DFT results

crystal, space group, method, mean N–neighbor distance (4 nearest neighbors) [Å], mean P–neighbor distance (4 nearest neighbors) [Å]
GaAl3P2NAs, Pm, r2SCAN meta-GGA, 2.044, 2.364